First-principles data

We ran r²SCAN on P_S in K2PdSi5S12 in P4/mbm, no. 127 and found that its room-temperature linewidth of the acceptor emission band is 0.37 eV.